Calculated properties

PBEsol+DMFT gives a WFe2Al(110) slab (P4/mmm, tetragonal) (t_film = 4.0 Å) a Sommerfeld parameter γ of 32.100 mJ/(mol K²).

PBEsol+DMFT gives V3S4Se2 (P3m1, trigonal) a Sommerfeld parameter γ of 35.667 mJ/(mol K²).

PBEsol+DMFT predicts that Zr2VW3 (P4/mmm, tetragonal) has a Sommerfeld parameter γ of 20.622 mJ/(mol K²).

PBEsol+DMFT gives CaCuFeP2 (I-4m2, tetragonal) (remark: not the ground state) a Sommerfeld parameter γ of 35.885 mJ/(mol K²).

PBEsol+DMFT gives Mg4Rh2PtAu (R-3m) (+1% biaxial strain in the (0001) plane) a Sommerfeld parameter γ of 3.192 mJ/(mol K²).

PBEsol+DMFT gives Ti2MoAl (P4/mmm, tetragonal) a Sommerfeld parameter γ of 6.820 mJ/(mol K²).

PBEsol+DMFT predicts that Nb6GeSb (Pm-3, cubic) (1:1 superlattice) has a Sommerfeld parameter γ of 31.408 mJ/(mol K²).

PBEsol+DMFT predicts that L12 Fe3Ge has a Sommerfeld parameter γ of 136.16 mJ/(mol K²).

PBEsol+DMFT gives the (100) surface of FeIr8 (I4/mmm) (8.1 Å film) a Sommerfeld parameter γ of 43.812 mJ/(mol K²).

PBEsol+DMFT predicts that CrGa12 (Im-3, cubic) has a Sommerfeld parameter γ of 7.57 mJ/(mol K²).

PBEsol+DMFT gives V2Ru2PtAu3 (Fmmm, orthorhombic) a Sommerfeld parameter γ of 52.984 mJ/(mol K²).

PBEsol+DMFT gives a RhPd5(110) slab (P4/mmm, tetragonal) (t_film = 3.9 Å) a Sommerfeld parameter γ of 39.882 mJ/(mol K²).

PBEsol+DMFT gives a (10-11)-oriented film of Cr2Pd2C (thickness ≈ 7 Å, indices referred to the ordered cell, Fe substituted for the outermost Cr) a Sommerfeld parameter γ of 29.385 mJ/(mol K²).

PBEsol+DMFT gives Y2Ti2Rh3 (R-3m, rhombohedral) (lattice fixed to that of Y2Hf2Rh3) a Sommerfeld parameter γ of 12.796 mJ/(mol K²).

PBEsol+DMFT predicts that Ti3Te (Pm-3n) has a Sommerfeld parameter γ of 19.144 mJ/(mol K²).

PBEsol+DMFT gives Pb2NbTaO6 (P4/mmm, tetragonal) (at 12 GPa) a Sommerfeld parameter γ of 12.33 mJ/(mol K²).